crystal; symmetry; functional; remark; result
copper niobium oxide Cu₃Nb₇O₁₉; P6₃/m, #176; r²SCAN+rVV10; -; magnetic moment per formula unit 0.00 μB
Ni-Pd compound Ni₄Pd; Immm, #71; HSE06; doubtful: the cell isn't fully relaxed; M_tot 3.69 μB per formula unit
zinc-blende AsGa; F-43m, #216; r²SCAN+rVV10; -; total spin moment per formula unit 0.00 μB
HoScO2Cl2; P21/m; r²SCAN+rVV10; 4f moments left out; total magnetic moment 0.00 μB/formula unit
HfZrVS6; R3; rMS-RPBEl; another spin order may be lower; total magnetic moment 1.00 μB per formula unit
cesium vanadium tungsten oxide Cs₂VW₃O₁₂; Cm, #8; r2SCAN; another spin order may be lower; total spin moment 1.01 μB/formula unit
rubidium scandium indium oxide Rb₂ScInO₄; P2/m, #10; HSE06; -; M_tot 0.00 μB per formula unit
Co-Ag compound CoAg; Pm-3m, #221; PBEsol; another spin order may be lower; magnetic moment per formula unit 1.60 μB
Mn-Au compound MnAu; P4/mmm, #123; optB88-vdW; -; magnetic moment 0.00 μB per formula unit
Fe2Co3Pt2Ni; I-4m2; HSE06; another spin order may be lower; total magnetic moment 13.31 μB/formula unit
indium zirconium telluride InZr₄Te₈; P-3m1, #164; r2SCAN; -; M_tot 0.00 μB per formula unit
magnesium cadmium boride Mg₂CdB₂; R-3m, #166; r2SCAN; -; net magnetic moment 0.00 μB per formula unit
AlB2-type B₂Mn; P6/mmm, #191; LDA; not the ground state; total magnetic moment 1.62 μB/formula unit
barium titanium oxide BaTi₄O₉; Pmmn, #59; r²SCAN+U; -; total magnetic moment 0.00 μB/formula unit
GaNO₂Zn₂; Cmc2₁, #36; r2SCAN; -; total magnetic moment 0.00 μB/formula unit
CrPSe₄; C2/m, #12; rev-vdW-DF2; other calculations of this phase find no net moment; magnetic moment 2.17 μB per formula unit
NiV2F12; R-3; r²SCAN+U; the magnetic order is undecided; net magnetic moment 0.00 μB per formula unit
cobalt nitride Co₈N; Fm-3m, #225; r2SCAN; -; net magnetic moment 13.44 μB per formula unit
lithium chromium telluride Li₂CrTe₂; P-4m2, #115; HSE03; another spin order may be lower; total magnetic moment per formula unit 4.0 μB
CoCs₅O₂S; P4/mmm, #123; LDA+U; another spin order may be lower; net magnetic moment 2.00 μB/formula unit
Na2BaPt; Cmcm; r2SCAN; -; total magnetic moment 0.00 μB per formula unit
rubidium ruthenium sulfide RbRu₂S₂; I4/mmm, #139; r²SCAN+rVV10; -; total spin moment 0.00 μB/formula unit
NaAu2Ga2; I4/mmm; r2SCAN; -; M_tot 0.00 μB per formula unit
Fe₂La₂LiO₁₂Po₂; P3, #143; r²SCAN+U; -; total spin moment 9.00 μB per formula unit